PBEsol+SOC run on SrPt3C (P4mm) finished: density of states within about 0.4 eV of the Fermi level = 0.236 states/eV per atom
PBEsol run on Fe12PtPd3 (Im-3m), Au-for-Pd substitution, 1 in 6 finished: density of states within about 0.4 eV of the Fermi level = 1.157 states/eV per atom, spin polarisation near the Fermi level = -42.51 %, net spin moment of the cell = 66.21 μB, largest spin moment on one atom = 2.696 μB